Q: What does PET-OMat-S (machine-learned potential) give for hexagonal GaCuZr$_{6}$Ge (space group P$\bar{6}$)?
A: The heat of formation is -0.42 eV per atom.

Task: estimate the PET-OMat-S (machine-learned potential) result for tetragonal Al$_{3}$Cu$_{2}$Rh (space group P4/mmm).
Answer: heat of formation -0.50 eV per atom

Task: estimate the DFT-r2SCAN result for Zr2PS (space group R3m).
Answer: heat of formation -1.61 eV per atom

Q: What does DFT-r2SCAN give for tetragonal AlRhSrSi$_{2}$ (space group I$\bar{4}$m2)?
A: The heat of formation is -0.66 eV per atom.